Calculations on Ba$_2$YCu$_2$InO$_7$ in P4/mmm with DFT (r2SCAN) yield a magnetization M of 0.00 Bohr magnetons per atom.
Calculations on EuZnIO$_6$ in P312 with DFT (r2SCAN) yield a magnetization M of 0.67 Bohr magnetons per atom.
With MS-B86bl, we obtain for VSe$_2$ in R3m (at 0.5 GPa) a magnetization M of 0.33 Bohr magnetons per atom.
Calculations on CoNiIr4 in P4/mmm with DFT (r2SCAN) yield a magnetization M of 0.24 Bohr magnetons per atom.
Calculations on C14 GdRu$_2$ with LAK yield a magnetization M of 1.84 Bohr magnetons per atom. Measurements on it find a saturation moment per atom of 2.1 μB (MgZn2 type, 0 K).
Calculations on VMnC in Pna2$_1$ with DFT (r2SCAN) yield a magnetization M of 0.56 Bohr magnetons per atom.
With r²SCAN+rVV10, we obtain for guanajuatite (Bi$_2$Se$_3$) a magnetization M of 0.00 Bohr magnetons per atom.
With r²SCAN+U+rVV10, we obtain for NiVBr$_6$ in P$\bar{3}$1m a magnetization M of 0.38 Bohr magnetons per atom.
With DFT (r2SCAN), we obtain for perovskite GdMnO$_3$ a magnetization M of 0.60 Bohr magnetons per atom.
Calculations on RbMn(SeO$_4$)$_2$ in P$\bar{1}$ with DFT (r2SCAN) yield a magnetization M of 0.00 Bohr magnetons per atom.
With r²SCAN+U, we obtain for ZnFe$_4$F$_{12}$ in C2/m a magnetization M of 0.00 Bohr magnetons per atom.
With DFT (r2SCAN), we obtain for YZr2Co9 in R3m a magnetization M of 0.95 Bohr magnetons per atom.
With DFT (PBEsol), we obtain for Gd2Pd6In in P-3m1 a magnetization M of 1.57 Bohr magnetons per atom.
Calculations on SrNpVO$_6$ in P312 with r²SCAN+U yield a magnetization M of 0.22 Bohr magnetons per atom.
With r²SCAN+rVV10, we obtain for Ca$_3$YSe$_4$ in Cmmm a magnetization M of 0.00 Bohr magnetons per atom.
Calculations on NiInO$_3$ in Pnma with r²SCAN+U yield a magnetization M of 0.20 Bohr magnetons per atom.